First-principles data

When Ni3Hf (No. 59) is calculated with r²SCAN+rVV10, the cell volume (Z = 2) is 100.5 Å³ and the volume per atom is 12.56 Å³.
When Au3CuSn4 (No. 164) is calculated with DFT-PBE, the unit cell volume is 181.0 Å³ and the number of formula units Z is 1.
We ran RPBE on AuBS2 (No. 122) and found that its volume of the unit cell (16 atoms) is 269.2 Å³.
When TlAu2Y2 (No. 127) is calculated with DFT-r2SCAN, the volume of the conventional unit cell is 237.0 Å³ and the number of formula units Z is 2.
When AlGaIn2As4 (No. 42) is calculated with PET-OMat-S+D3(BJ) (machine-learned potential), the volume of the conventional unit cell is 1634 Å³ and the number of formula units Z is 8.
We ran DFT-r2SCAN on Ca2SnO4 (dicalcium stannate) (No. 55) and found that its unit-cell volume is 183.7 Å³ and its number of formula units Z is 2.
When L12 Pt3Pb (Pm-3m) is calculated with DFT-PBE, the cell volume V (4 atoms) is 70.44 Å³.
We ran HSE06+D3 on ZnMg2Rb3As3 (No. 67) and found that its volume of the conventional unit cell (36 atoms) is 927.7 Å³.
We ran DFT-r2SCAN on Cs2RbFeC6N6 (No. 14) and found that its cell volume V (Z = 2) is 724.5 Å³.
We ran DFT-HSE06 on Ag2WO4 (disilver tungstate) (No. 58) and found that its cell volume V (Z = 8) is 801.9 Å³.
We ran DFT-r2SCAN on PbSO3 (P21/m) and found that its conventional cell volume (Z = 2) is 147.4 Å³.
When Li3BN2 (lithium boronitride) (No. 15) is calculated with DFT-r2SCAN, the unit-cell volume (Z = 4) is 221.5 Å³.
We ran SevenNet-0 (machine-learned potential) on Zn2CaAs2 (No. 129) and found that its unit cell volume is 206.2 Å³ and its number of atoms in the cell is 10.
We ran DFT-PBEsol on MoFeSi2 (No. 4) and found that its conventional cell volume (Z = 2) is 100.5 Å³.
When LaCo3B4O12 (R32) is calculated with SevenNet-l3i5 (machine-learned potential), the cell volume V (hexagonal axes, Z = 3) is 618.0 Å³.
When Pb2Ir (No. 225) is calculated with DFT-r2SCAN, the cell volume is 292.5 Å³ and the number of atoms in the cell is 12.
We ran PET-OMat-S (machine-learned potential) on Zn3MgS2Se2 (No. 38) and found that its unit cell volume is 362.0 Å³ and its number of formula units Z is 2.
When Cd2SiS4 (No. 121) is calculated with MACE-MPA-0+D3(BJ) (machine-learned potential), the cell volume V (14 atoms) is 333.1 Å³ and the volume per atom is 23.79 Å³.
We ran r²SCAN+rVV10 on Ga2BaAs2 (No. 14) and found that its cell volume (Z = 4) is 509.4 Å³.
We ran DFT-r2SCAN on barium tungsten oxide-II and found that its unit-cell volume is 712.8 Å³ and its number of formula units Z is 8.
We ran DFT-r2SCAN on MoTiCu4Cs2Te4Se4 (No. 5) and found that its volume of the conventional unit cell is 1060 Å³, its number of atoms in the cell is 32 and its volume per atom is 33.11 Å³.
When AlHg2CuSe4 (No. 82) is calculated with r²SCAN+rVV10, the cell volume (16 atoms) is 397.4 Å³ and the volume per atom is 24.84 Å³.
When La2CaSrSb2Te2 (No. 139) is calculated with DFT-r2SCAN, the cell volume is 564.2 Å³ and the number of formula units Z is 2.
We ran DFT-r2SCAN on CaInF6 (Fm-3m) and found that its unit cell volume (Z = 4) is 641.5 Å³.
When RhCaGe (No. 62) is calculated with DFT-PBEsol, the unit-cell volume is 221.5 Å³, the number of atoms in the cell is 12 and the volume per atom is 18.46 Å³.
When GaO (gallium(II) oxide) (No. 61) is calculated with DFT-r2SCAN, the unit cell volume is 229.1 Å³ and the number of formula units Z is 8.
We ran DFT-PBE on B2 LuAu (Pm-3m) and found that its cell volume V (Z = 1) is 43.18 Å³.
We ran PET-OMat-S (machine-learned potential) on filled β-cristobalite-type TaCsN2 and found that its unit cell volume is 719.6 Å³, its number of formula units Z is 8 and its volume per atom is 22.49 Å³.
We ran PBE0 on Li2Ba2SbBi (No. 187) and found that its unit-cell volume (6 atoms) is 194.5 Å³.
When CdSb (cadmium monoantimonide) (No. 61) is calculated with DFT-r2SCAN, the volume of the conventional unit cell is 471.4 Å³ and the number of atoms in the cell is 16.
We ran r²SCAN+U on V3Li2Si3O10 (No. 15) and found that its conventional cell volume (Z = 4) is 780.5 Å³ and its volume per atom is 10.84 Å³.
When Ba4SbAs (No. 123) is calculated with PET-OMat-S (machine-learned potential), the conventional cell volume is 264.4 Å³ and the number of formula units Z is 1.